Simulation summary

LDA gives ordered Cs0.5Na2.5As (Immm) an E_form of -0.46 eV atom⁻¹.